Calculated properties

With r²SCAN0, we obtain for GdAl2 in Fd-3m a cell volume per atom of 20.6 A^3/atom.
With r2SCAN, we obtain for Fe8Co2Ni in C2/m an elastic modulus c46 of 0.2 GPa.